Simulation summary

r²SCAN predicts that the (100) surface of Gd2Cu2In (P4/mbm) (ending in Gd over Cu) has a mean tensile surface stress (τ_11 + τ_22)/2 of 1.1 N/m. r2SCAN+rVV10 with HSE06 band edges gives the Pd7Se2(001) (P2_1/c)/alumina(100) (C2/m) interface (remark: this method failed a lab check: a barrier's change between two metals on one substrate) an n-type barrier height of 2.91 eV and a p-type barrier height of 3.73 eV. r²SCAN predicts that sodium arsenide (Na3As) (P6_3cm) has an average Bader charge of Na of 0.77 e and an average Bader charge of As of -2.32 e. r²SCAN gives Y4Ru2In5 (P2/m) a stiffness coefficient c11 of 125 GPa, a stiffness coefficient c12 of 45.8 GPa, a stiffness coefficient c13 of 49.4 GPa, a stiffness coefficient c22 of 61.2 GPa, a stiffness coefficient c23 of 68.1 GPa and a stiffness coefficient c33 of 99.3 GPa. r²SCAN predicts that HfZr2In3 (Cmmm) has a maximum ρλ over the transport axes of 16.3 ×10⁻¹⁶ Ω m². Stillinger-Weber (force field) predicts that Hg3Zn2Se5 (R3m) (remark: without LO-TO splitting) has a highest optical phonon frequency at Γ of 319 cm-1. BEEF-vdW gives Zr2IrCo (R-3m) a magnetic moment per atom of 0.0 Bohr magnetons per atom. r²SCAN gives SrLaMgZn (F-43m) an electronic DOS at the Fermi energy of 0.72 per eV per atom. r2SCANh, of the electrons alone, at long wavelengths predicts that BaTe2O6 (Cmcm) has an optical anisotropy Δn of 0.244 and an index of refraction of 1.986. HSE predicts that Ba2B10O17 (P-1) (r2SCAN-optimized structure) (remark: it relaxed far from the starting structure) has a theoretical band gap E_g of 7.6 eV. r²SCAN gives Zr11Pt4Zn9 (Cmmm) a saturation magnetic polarisation J_s of 0.029 T and a degree of spin polarisation at the Fermi energy of -14 %. HSE predicts that KTaSi3O9 (P-6c2) has a theoretical minimum vertical gap between the valence and conduction bands of 6.08 eV, a theoretical band gap in the presence of spin-orbit coupling of 5.97 eV and a theoretical E_g^dir (with SOC) of 5.97 eV. r2SCAN with HSE06 band edges gives interstitial aluminum (Al(i)) in YAM (YAM) (remark: further charges may be stable) a number of unpaired spins in charge state +3 of 0.00, a number of unpaired spins in charge state +1 of 0.00, a number of unpaired spins in charge state 0 of 1 and a number of unpaired spins in charge state -3 of 0.00. r²SCAN predicts that BaNiZn3 (Pm-3m) has a CIELAB lightness of 79, a CIELAB a* (+ red, − green) of -6, a CIELAB b* of -3 and a chroma in the CIE L*a*b* colour space of 7. MACE-MPA-0 (machine-learned potential) predicts that Y2CuAl3 (Cm) has an E_form of -0.5 eV atom⁻¹. WC gives ordered Sr0.5Ca0.5AuGa (P-3m1) a mean atomic volume of 23 Å^3/atom. r²SCAN predicts that AgNiCoO4 (P2_1/m) has a mean atomic volume of 11 Å^3/atom. r2SCAN+rVV10 predicts that K3Cr2P3S12 (P2_1/c) has an electron effective mass along b of 37 m₀. r²SCAN gives CeRh2Si (Cmcm) a Fermi-level DOS projected onto Ce 5d orbitals (per eV per Ce atom) of 0.36, a Fermi-level DOS projected onto Ce 4f orbitals (per eV per Ce atom) of 2.60, a Fermi-level DOS projected onto Rh 4d orbitals (per eV per Rh atom) of 0.27 and a Fermi-level DOS projected onto Si 3p orbitals (per eV per Si atom) of 0.18. HSE predicts that Sc2RuGe2 (C2/m) has a theoretical band gap E_g of 0.0 eV. HSE gives NiCuAl(010) (Cmcm) (17.6 Å slab) a N(E) within ~0.2 eV of E_F of 0.308 states/eV per atom. r²SCAN gives La4IrPd2 (C2/m) an electronic DOS at the Fermi energy of 0.75 per eV per atom. PBEsol+DMFT at 600 K with a fixed double counting gives Nb7Sb8Te6 (Im-3m) (double counting: fixed, bands: pbesol, kelvin: 600) a percentage of magnetic-ion-derived states at the poorer edge of the DMFT gap E_g, reported as 0 if E_g is zero or set by a wide band of 0.00 %. r²SCAN predicts that Mg5AgIn4 (P4/mmm) has an interband ε_2 at 0.5 eV of 90, an interband ε_2 at 0.75 eV of 42, an interband ε_2 at 1 eV of 42, an interband ε_2 at 1.25 eV of 45, an interband ε_2 at 1.5 eV of 26 and an interband ε_2 at 2 eV of 14. HSE12s+SOC predicts that SnGeTe (P2_1/m) has a N(E) within ~0.4 eV of E_F of 0.148 states/eV per atom. rVV10 gives MoVTe4 (P-6m2) (uniaxial strain ε = -1.5% along [1-100]) (remark: without LO-TO splitting) a highest optical phonon frequency at Γ of 281 cm-1. r2SCAN+U+rVV10 predicts that cesium copper tribromide (CsCuBr3) (C222_1) has an energy above the convex hull of 0.0 meV per atom and a density of 4.84 g/cm³. r²SCAN gives Cr5Al (Cmmm) a conduction-band density-of-states effective mass of 1.1 m₀, an effective conduction band density of states (300 K) of 2.8e+19 cm⁻³, a gap to the next-higher conduction band in the same spin channel of 0.03 eV, a m_h of 0.38 m₀, a valence band DOS mass of 0.69 m₀ and an effective density of states at the valence band edge at room temperature of 1.4e+19 cm⁻³. r2SCAN+rVV10 gives Sc2S3-type ytterbium(III) selenide a Fermi-level DOS projected onto Yb 5d orbitals (per eV per Yb atom) of 0.051, a Fermi-level DOS projected onto Yb 4f orbitals (per eV per Yb atom) of 1.31 and a Fermi-level DOS projected onto Se 4p orbitals (per eV per Se atom) of 0.29. r²SCAN gives the O 1s level in clinoenstatite-type magnesium metagermanate (reference: IrO2, in space group 136) an electron binding energy with the valence band edge E_v taken as zero of 529.22 eV, a binding energy shift ΔE_B of -0.78 eV, an initial-state CLS of -3.10 eV and a final-state relaxation component of ΔBE of 2.32 eV. HISS+SOC predicts that CuBOSe (Cc) (at a pressure of 3 GPa) has a theoretical band gap E_g of 2.9 eV. r²SCAN predicts that wilkmanite (trinickel tetraselenide) (C2/m) has a density of 6.87 g/cm³, an energy above the lowest-energy combination of other phases of 40 meV per atom, a cohesive energy per atom of 3.77 eV atom⁻¹ and a density of states at the Fermi energy of 0.42 per eV per atom. In the lab, it shows a density of 6.88 g/cm³ (wilkmanite).